Computed values

Task: estimate the r2SCAN+rVV10 result for hexagonal AuSn(10-10) on tetragonal silver aluminum selenide (110) (remark: this method failed a lab check: work of separation).
Answer: W_sep 0.944 J m⁻²